First-principles data

Calculations on MgCd₂ZnSO₃ (space group Pm, no. 6) (+1.6% [010] uniaxial strain) with DFT-HSE06 yield a lowest zone-center optical phonon frequency (negative if imaginary) of 68.10 cm⁻¹.

With DFT-r2SCAN, we obtain for YTaCo (space group P4/nmm) a net magnetization of 0.00 μ_B/atom.

Calculations on FrHgF₅ (space group Imma, no. 74) with DFT-HSE06 yield a calculated E_gap of 0.84 eV.

Calculations on NaMgSb (space group P4/nmm, no. 129) with r2SCAN+rVV10 yield a bulk modulus B0 of 30 GPa.

Calculations on Rb₂AcUS₄ (space group P2/m, no. 10) with r2SCAN+rVV10 yield a convex hull distance ΔE_hull of 13 meV per atom, a cohesion energy of 4.93 eV atom⁻¹, a theoretical density of 5.18 g/cm^3 and a formation enthalpy with spin-orbit coupling of -1.936 eV atom⁻¹.

Calculations on Gd₃AuO₆ (space group P1̄, no. 2) (at 600 kelvin) with DFT-r2SCAN yield an a-axis lattice thermal conductivity of 3.4 W m⁻¹ K⁻¹, a lattice contribution to the b-axis thermal conductivity of 3.7 W m⁻¹ K⁻¹ and a κph ∥ c of 2.7 W m⁻¹ K⁻¹.

Calculations on rutile VO₂ (under 4.5 GPa pressure) with DFT-PBEsol yield a net magnetization of 0.33 μ_B/atom.

With r2SCAN+D4, we obtain for K₃ClBr₂ (space group P3̄m1, no. 164) (under 1.5 GPa pressure) an ε(0) of 4.3.